Task: estimate the r2SCAN+SOC result for BiPtTe in #31.
Answer: volume of the conventional unit cell 158.8 Å³ and number of atoms in the cell 6

Q: What does vdW-DF2 give for MoSrAsO6 in #149?
A: The volume of the conventional unit cell is 131.9 Å³ and the number of atoms in the cell is 9.

Q: What does r2SCAN give for Be3O2F2 in #36?
A: The volume of the conventional unit cell (28 atoms) is 230.2 Å³.

Q: What does r2SCAN give for Hg2O in #224?
A: The volume of the conventional unit cell is 140.0 Å³, the number of formula units Z is 2 and the volume per atom is 23.33 Å³.

Task: estimate the PBE+D3 result for CrOCl in #59.
Answer: volume of the conventional unit cell 95.16 Å³ and number of atoms in the cell 6

Q: What does HSE06 give for Cr3Fe2O12 in #14 (remark: not the ground state)?
A: The volume of the conventional unit cell (Z = 4) is 1010 Å³ and the volume per atom is 14.85 Å³.

Task: estimate the r2SCAN+rVV10 result for Ge3Te2Se in #62.
Answer: volume of the conventional unit cell (24 atoms) 644.9 Å³ and volume per atom 26.87 Å³

Task: estimate the r2SCAN result for AlMo5 in #65.
Answer: volume of the conventional unit cell (Z = 2) 185.2 Å³

Task: estimate the r2SCAN result for ScPt2In2 in P-3m1.
Answer: volume of the conventional unit cell (Z = 1) 100.2 Å³ and volume per atom 20.03 Å³

Task: estimate the r2SCAN result for TiZrMg2O6 in #146.
Answer: volume of the conventional unit cell (hexagonal axes) 326.4 Å³ and number of formula units Z 3

Q: What does r2SCAN0 give for AgCs2F4 in #64?
A: The volume of the conventional unit cell (Z = 4) is 590.8 Å³.

Task: estimate the PET-OMAD-S (machine-learned potential) result for AuCu2In in P4/mmm.
Answer: volume of the conventional unit cell (4 atoms) 60.14 Å³

Task: estimate the AM05 result for Pt3Ta2 in #139.
Answer: volume of the conventional unit cell 156.4 Å³ and number of atoms in the cell 10

Task: estimate the RPBE result for NbCuCs2Se4 in #70.
Answer: volume of the conventional unit cell (Z = 8) 2518 Å³

Task: estimate the MACE-MPA-0+D3(BJ) (machine-learned potential) result for BeBr2 in #72.
Answer: volume of the conventional unit cell (Z = 4) 322.1 Å³

Q: What does r2SCAN give for Zn3Pd2Ir in #123?
A: The volume of the conventional unit cell is 82.56 Å³ and the number of atoms in the cell is 6.